First-principles data

- Li2YbGeO2S2 [C2, No. 5]: r2SCAN shifted to the HSE06 gap refractive index at 589 nm in a direction 9° from the a axis 2.23, principal refractive index at 589 nm (axis nearly normal to the ab plane) 2.29, refractive index along the b axis at 589 nm 2.31
- RbAgOsBr6 [C2, No. 5]: r2SCAN+rVV10 shifted to the HSE06 gap refractive index along the b axis at 589 nm 0.89, refractive index at 589 nm in a direction 17° from the a axis 1.66, index of refraction at 589 nm for light polarized 15° from the c-axis 1.93